DFT results

1. NbW (#65): DFT-LDA (remark: doubtful: it includes the strain energy of another functional's geometry) energy relative to the Fd$\bar{3}$m ordering 13.56 meV/atom